First-principles data

* Mg3Nb6O11 in P-3m1: r2SCAN with independent particles and HSE06's gap, where absorption reaches 1 per μm (remark: by direct transitions alone, 0.49 eV above the indirect gap) photon energy at which absorption reaches 1 per μm 1.71 eV
* K₂TaNbO₆ in P4mm, #99, gap: HSE06, wavelength: 589, thickness: 500: r2SCAN with independent particles and HSE06's gap, where absorption reaches 1 per μm (remark: by direct transitions alone, 0.88 eV above the indirect gap) photon energy at which absorption reaches 1 per μm 3.85 eV